{"formula": "Ir2ZrIn", "sg": "I4/mmm, no. 139", "xc": "PBEsol+SOC", "ρa(300 K) [micro-ohm cm]": 40, "resistivity parallel to c at 300 K [micro-ohm cm]": 3.8}
{"formula": "LaPt5", "sg": "P6/mmm, no. 191", "xc": "PBEsol+SOC", "ρa(300 K) [micro-ohm cm]": 45, "resistivity parallel to c at 300 K [micro-ohm cm]": 19}
{"formula": "AlB2-type magnesium diboride", "sg": "P6/mmm, no. 191", "observed": "resistivity 14.4 μΩ cm (polycrystal, 300 K, fully dense, minor MgO, four-probe), resistivity 8 μΩ cm (AlB2 type, 273 K)", "xc": "r²SCAN", "ρa(300 K) [micro-ohm cm]": 6.5, "resistivity parallel to c at 300 K [micro-ohm cm]": 6.3}
{"formula": "ScNbB4", "sg": "Immm, no. 71", "xc": "r²SCAN", "ρa(300 K) [micro-ohm cm]": 8.0, "b-axis resistivity at 300 K [micro-ohm cm]": 7.6, "resistivity parallel to c at 300 K [micro-ohm cm]": 8.4}